Computed values

Crystal; Space group; Case; Theory; Remark; Mean radial displacement of the defect's first coordination shell (positive outward) [Å]; Maximum host-atom displacement [Å]
Cu1 F3 K1; Pm3̄m, #221; neutral vacancy on the F sublattice, periodic cell with 40 atoms; r2SCAN; -; -0.078; 0.169
Al1 Ga1 N4 Sc2; C2/m, #12; neutral Al-on-Sc antisite defect, periodic cell with 32 atoms; r2SCAN; -; -0.094; 0.104
Ta3Mn7FeAl; P3m1; neutral Ta vacancy (next to 3 Al, 3 Fe, 9 Mn and 1 Ta), 36-atom cell; r2SCAN; -; 0.001; 0.078
ZrZnInAl; Pmmm; neutral In-on-Al antisite, 32-atom cell; r2SCAN; -; 0.043; 0.047
Al3 Cu1 Pd4; P4/mmm, #123; neutral vacancy on the Al sublattice (14-fold site), periodic cell with 32 atoms; r2SCAN; -; -0.021; 0.086
Ga1 In3 N4; R3̄m, #166; neutral Ga-on-In antisite defect (site 2 of 2), periodic cell with 32 atoms; r2SCAN; -; -0.084; 0.085
Al3 In3 N5 P1; Cm, #8; neutral vacancy on the Al sublattice (site 2 of 3), periodic cell with 36 atoms; r2SCAN; -; 0.477; 0.604
Al4CN2O; I-42m; neutral O vacancy, 40-atom cell; r2SCAN; -; -0.007; 0.031
Hf1 N5 Nb1 Zr3; R3m, #160; neutral vacancy on the Zr sublattice (site 3 of 3), periodic cell with 30 atoms; r2SCAN; -; 0.085; 0.206
Ca2RhAl3; P63/mmc; neutral Al-on-Rh antisite, 36-atom cell; r2SCAN; -; 0.103; 0.104
Al1 Ba2 Mg3; R3̄m, #166; neutral Mg-on-Ba antisite defect, periodic cell with 24 atoms; r2SCAN; -; -0.061; 0.110
Cu1 Hf5 Sb3; P6₃/mcm, #193; neutral Hf-on-Cu antisite defect, periodic cell with 36 atoms; r2SCAN; -; 0.161; 0.230
Cr1 Si2; Fddd, #70; neutral Cr-on-Si antisite defect, periodic cell with 36 atoms; r2SCAN; doubtful; 0.015; 0.091